DFT results

- D019 Mg$_{3}$Cd: HSEsol Debye temperature 321 K [measured: Debye temperature = 290 K (calorimetric, low-temperature limit)]
- layered LiVO$_{2}$ (R$\bar{3}$m, #166): HSEsol Debye temperature 721 K